DFT results

DFT-PBEsol predicts that Cd substituting for Na (site 1 of 2) in Na2MgSnSe4 (space group I-4) (1 in 8) has a lattice constant a of 6.645 Å, a unit cell dimension c of 10.70 Å, a ⟨d⟩ from the doped site to its 4 NNs of 2.695 Å and a per-atom volume change ΔV/V0 of 3.042 %.